- Y7Ta3O18 in P-1: r²SCAN electron mass (at 10° from the normal to the ac plane) 0.98 m_e, electron mass (at 10° from a) 1.7 m_e
- Ba3CaSe4 in Cmmm: GGA-PBEsol mean electronic relative permittivity 5.649, long-wavelength refractive index (mean over directions) 2.377